DFT (r2SCAN) run on CaC2O2N2 (R3c), at 300 K finished: lattice thermal conductivity along the a axis = 0.91 W/m·K, κ_L,b = 0.91 W/m·K, lattice part of the thermal conductivity along c = 0.80 W/m·K
hybrid DFT (HSE06) run on C12H12Cu3N8 (P-1) finished: highest Cu on-site moment magnitude within atom-centered spheres = 0.70 μB
r²SCAN+rVV10 run on Cu₃Au(111) on a Mg₄Ta₂O₉(0001) substrate (remark: this method failed a lab check: work of separation) finished: work of separation = 0.730 J/m²
r²SCAN+rVV10 run on K₂SiP₂ (Ibam, no. 72) finished: VB1–VB2 splitting = 0.86 eV
r²SCAN+U run on LaMnO₄ (P2₁/c, no. 14) finished: Curie temperature = 8.3 K, mean-field critical temperature = 12 K, paramagnetic Curie temperature θ_p = 12 K, width of the magnon spectrum = 5.8 meV, spin-wave stiffness constant D = 13 meV Å², micromagnetic exchange constant = 0.13 pJ/m
r²SCAN+rVV10 run on V(110) in contact with Al₂O₃(100) (β-gallia structure) (remark: this method failed a lab check: a work of adhesion's change between two substrates) finished: work of separation = 1.05 J/m², min(W_sep, 2γ_metal) = 1.05 J/m², wetting angle = 130 degrees
DFT (r2SCAN) run on amorphous In2O3, O vacancy, mean over sites, Fermi level at the valence band's top, against O2 molecules (remark: the same calculation in HSE06 failed its lab check; a learned potential made the glass) finished: E_form for charge state 0 = 3.65 eV
r²SCAN+U run on NaSmCoWO₆ (P2₁, no. 4) finished: Co spin moment magnitude (with SOC, without 4f moments) = 2.62 μB
r²SCAN+rVV10 run on SnGeSe2 (P21/m) finished: electric field gradient V_zz at Sn = -2.10 ×10²¹ V/m², electric field gradient V_zz at Ge = -0.96 ×10²¹ V/m², Ge quadrupolar coupling magnitude = 4.54 MHz, highest zero-field quadrupole resonance frequency of the Ge nuclei = 0.753 MHz
hybrid DFT (HSE06) run on KAlOS (Cmce, no. 64) finished: calculated electronic band gap = 4.49 eV
DFT (r2SCAN) run on Ca₇Ge₂NbN₉ (P2₁/m, no. 11) finished: shear modulus G = 60.2 GPa, modulus of elasticity = 150 GPa, negative ratio of transverse to axial strain = 0.25, theoretical density = 3.87 g/cc, K = 98.2 GPa, universal anisotropy index A^U = 0.38
r²SCAN shifted to the HSE06 gap run on InAl7N8 (Cm) finished: long-wavelength index of refraction = 2.06, clamped-ion dielectric permittivity ε(∞) = 4.24, refractive index at a wavelength of 589 nm = 2.10, birefringence in the long-wavelength limit = 0.036, birefringence at a wavelength of 589 nm = 0.041, reciprocal dispersive power = 36
r²SCAN+rVV10 run on pyrophyllite dehydroxylate (Al₂Si₄O₁₁) finished: 24 component of the elastic stiffness tensor in Voigt notation = 9.5 GPa, 25 component of the elastic stiffness tensor in Voigt notation = 5.6 GPa, 26 component of the elastic stiffness tensor in Voigt notation = -14.1 GPa, 34 component of the elastic stiffness tensor in Voigt notation = 0.0 GPa, 35 component of the elastic stiffness tensor in Voigt notation = 1.0 GPa, 36 component of the elastic stiffness tensor in Voigt notation = 4.0 GPa
r²SCAN with HSE06 band edges run on coesite (silica) (remark: only lower bounds) finished: p-type pinning energy E_pin(p) − E_VBM = 0.93 eV
DFT (r2SCAN) run on AuGeS (Pca2₁, no. 29) finished: dip position in the reflection spectrum = 420 nm, reflectance R(λ_dip) = 41 %
r²SCAN+U run on Cr₂GeO₅ (C2/c, no. 15) finished: magnetization M = 0.00 μB/atom
r²SCAN + spin-orbit coupling run on NaGa₂PaCl₈ (P2/m, no. 10) finished: electronic band gap at the r2SCAN+SOC level = 0.74 eV
DFT (r2SCAN) run on perovskite lanthanum rhodate, at 300 kelvin finished: lattice thermal conductivity along the a axis = 6.2 W/m·K, κ_L,b = 5.9 W/m·K, lattice part of the thermal conductivity along c = 6.4 W/m·K; vs expt.: thermal conductivity = 1.5 W/(m K) (GdFeO3 type, polycrystal, 300 K)
r²SCAN+rVV10 run on BaBi₄O₆Br₂ (I4/mmm, no. 139) finished: nearest-neighbour bond length d(Bi–O) = 2.19 Å, nearest-neighbour bond length d(Ba–O) = 2.70 Å, nearest-neighbour bond length d(Bi–Br) = 3.20 Å
SOGGA run on RhCu₃Al₄ (P4/mmm, no. 123) (remark: without LO-TO splitting) finished: highest phonon wavenumber at q = 0 (without LO–TO splitting) = 372 cm^-1
DFT (LDA) run on L12 Ni₃Pd finished: lowest ω_opt(Γ) (< 0 if imaginary) = 175.2 cm^-1
DFT (r2SCAN) run on La₂ZnN₂ (I4/mmm, no. 139) finished: CIE L* = 73, CIELAB a* (+ red, − green) = -11, CIE 1976 b* coordinate = 11, CIELAB chroma C* = 16
PET-MAD-S 1.6 (machine-learned potential) run on BaAu₃Si (I4mm, no. 107) finished: lowest ω_opt(Γ) (< 0 if imaginary) = 24.22 cm^-1
DFT (r2SCAN) run on AcPtBi (P6₃/mmc, no. 194) finished: ΔE (half-Heusler) = -8 meV atom⁻¹
PET-OMat-S (machine-learned potential) run on ordered Hf₂.₅Ti₀.₅Rh₂ (P4/mmm, no. 123) finished: average volume per atom = 17.9 A^3/atom
DFT (r2SCAN) run on ScCu₈In₃ (R3m, no. 160) finished: absorption cross section per unit volume of a small sphere in water from 400 to 700 nm = 14 μm²/μm³, absorption cross section per unit volume of a small sphere in water from 700 to 1350 nm = 2.8 μm²/μm³
r²SCAN+rVV10 run on KAgOsBr₆ (P312, no. 149) finished: nearest-neighbour bond length d(Os–Br) = 2.49 Å, nearest-neighbour bond length d(Ag–Br) = 2.83 Å, nearest-neighbour bond length d(K–Br) = 3.20 Å
DFT (PBEsol) run on KAuO2 (Cmcm), +1.5% biaxial strain in the (001) plane, other dimensions held (remark: without LO-TO splitting) finished: highest phonon wavenumber at q = 0 (without LO–TO splitting) = 597 cm^-1
r²SCAN with HSE06's shift run on amorphous SiO₂-CaO-P₂O₅ (molar ratio 74.2:22.7:3.1) (remark: a learned potential made the glass) finished: calculated Tauc band gap = 6.954 eV, refractive index (633 nm) = 1.544
hybrid DFT (HSE06) run on RuI3 (R-3) (remark: doubtful: it includes the strain energy of another functional's geometry) finished: ΔE_f = -0.26 eV per atom; vs expt.: RuI3 (phase not stated): formation enthalpy = -65.7 kJ/mol (298 K)
HSE06 + spin-orbit coupling run on Sr3SeO6 (P21/c), holes (remark: The holes are so heavy that they may hop rather than move in bands, which the calculation assumes) finished: peak τ-scaled power factor σS²/τ at 600 K = 11 ×10¹⁰ W/(m K² s), peak τ-scaled power factor σS²/τ at 900 K = 14 ×10¹⁰ W/(m K² s)
hybrid DFT (HSE06) run on Na₄TbY₃S₈ (R3̄m, no. 166) (remark: 4f levels left out) finished: calculated electronic band gap = 3.24 eV